DFT results

Task: estimate the r2SCAN result for Cu5Ge (Cmmm).
Answer: reflectance at a wavelength of 450 nm 54 %, reflectance at a wavelength of 550 nm 62 %, reflectance at a wavelength of 633 nm 76 % and reflectance at a wavelength of 650 nm 77 %

Task: estimate the N12 result for tetragonal AuLaYZn (P4mm).
Answer: θ_D from the mean sound velocity 219.9 K

Task: estimate the r2SCAN result for orthorhombic Ni8PSi2 (Immm).
Answer: resistivity–mean free path product along the worst axis 20.4 ×10⁻¹⁶ Ω m²

Task: estimate the r2SCAN result for tetragonal Ca3In4La (P4/mmm).
Answer: absorptive part of the interband relative permittivity at 0.5 eV 52, absorptive part of the interband relative permittivity at 0.75 eV 33, absorptive part of the interband relative permittivity at 1 eV 24, absorptive part of the interband relative permittivity at 1.25 eV 23, absorptive part of the interband relative permittivity at 1.5 eV 26 and absorptive part of the interband relative permittivity at 2 eV 17

Task: estimate the PBEsol result for Mg2Sc3MnS8 (R-3m) (at 2 GPa).
Answer: computed E_gap 0.00 eV

Q: What does r2SCAN give for monoclinic La2SSb (C2/m)?
A: The cell volume per atom is 30.8 Å3/atom.

Task: estimate the r2SCAN result for Rh2CoAl (Fm-3m).
Answer: magnetic moment 0.75 μ_B/atom

Task: estimate the HSE03 result for orthorhombic Ag3AuLa3(100) (Imm2) (d_slab = 9.3 Å) (remark: doubtful: it includes the strain energy of another functional's geometry).
Answer: surface energy γ 0.82 J m-2

Q: What does r2SCAN give for tetragonal Cu2IrNi (P4mm)?
A: The N(E_F) including spin-orbit coupling is 0.61 per eV per atom and the atomisation energy per atom including spin-orbit effects is 4.62 eV per atom.

Task: estimate the r2SCAN+U result for orthorhombic CsLiNpO3 (Cmcm).
Answer: energy above the ground-state hull 0.0 meV atom⁻¹ and crystallographic density D_x 6.71 g/cm3

Q: What does r2SCAN give for tetragonal AmCaO8V2 (I-4m2)?
A: The number of electrons in occupied 6d states per Am atom is 1.3, the Am 6d-band center vs. VBM (occupied states) is -3.32 eV, the number of electrons in occupied 5f states per Am atom is 5.7, the Am 5f-band center vs. VBM (occupied states) is -1.36 eV, the number of electrons in occupied 3d states per V atom is 2.9 and the V 3d-band center vs. VBM (occupied states) is -3.40 eV.

Q: What does r2SCAN give for orthorhombic Ni3Rh4 (Immm)?
A: The d_NN(Ni–Ni) is 2.56 Å, the Ni–Rh nearest-neighbor distance is 2.58 Å and the d_NN(Rh–Rh) is 2.62 Å.